[PET-MAD-S 1.6 (machine-learned potential)] Pb₂MgCrO₆ (I4/m): cell volume V (20 atoms) = 233.2 Å³, volume per atom = 11.66 Å³
[r²SCAN+rVV10] TlAlAs2O6 (P312): conventional cell volume = 284.0 Å³, number of atoms in the cell = 20
[PBEsol] Sr₅CaGa₄As₈ (C2): unit cell volume = 929.8 Å³, number of formula units Z = 2
[PBEsol] NaCl-type HgS: volume of the conventional unit cell = 163.0 Å³, number of formula units Z = 4
[r²SCAN+rVV10] Tl₆SeSF₂ (P1): conventional cell volume (Z = 1) = 267.0 Å³
[bond-order (force field)] CdZnTe₂ (P4̄m2): unit cell volume = 122.4 Å³, number of formula units Z = 1
[PBEsol] Li₃MgTaO₅ (P1̄): conventional cell volume (20 atoms) = 185.8 Å³
[rVV10] Pb3S2Se (Immm): cell volume V (Z = 2) = 340.7 Å³